Computed values

La3SbO7 (Cmcm, orthorhombic) was studied in r2SCAN, where its cell volume per atom equals 15.0 Å^3/atom.

Within r2SCAN and HSE06, Mg2AlCr3S8 (R-3m, rhombohedral) is found to have a max. polar LO freq. of 438 cm⁻¹.

P63/mmc La(0001) on P21/c Ag2SiS3(10-1) was studied in r2SCAN+rVV10 with HSE06 band edges (remark: this method failed a lab check: a barrier's change between two metals on one substrate), where its electron barrier height equals 0.76 eV and its hole barrier height equals 1.75 eV.

Within LDA, Zr5Sn4 (P63/mcm) is found to have a shear modulus of 73 GPa and a Young's modulus E of 183 GPa.

NiPd2Cu (P4/mmm, tetragonal) (double counting: fixed, bands: r2scan, kelvin: 600) was studied in r2SCAN+DMFT at 600 K with a fixed double counting, paramagnetic, where its calculated paramagnetic-phase band gap from dynamical mean-field theory equals 0.0 eV, its maximum single-axis long-lived local moment of the paramagnetic phase from DMFT equals 0.55 μ_B and its maximum instantaneous local moment along a single axis (DMFT) equals 1.04 μ_B.

La3IO8 (Cmcm, orthorhombic) was studied in r2SCAN shifted to the HSE06 gap, where its direct absorption edge (α = 1 μm⁻¹) equals 4.87 eV, its calculated optical absorption onset relative to Eg equals 0.62 eV, its direct absorption edge (α = 10 μm⁻¹) equals 5.56 eV, its direct contribution to the absorption coefficient at 589 nm equals 0.00 per μm and its limiting efficiency of a 0.5-micrometre-thick solar cell based on the direct absorption spectrum equals 0.0 %.

Within r2SCAN, HfTiCSb (P63mc, hexagonal) is found to have a real part of the dielectric function at 633 nm of -1.1 and an imaginary permittivity ε″ at 633 nm of 21.

Mn2CoRu (Imm2, orthorhombic) was studied in r2SCAN, where its DOS at the Fermi level equals 0.44 per eV per atom.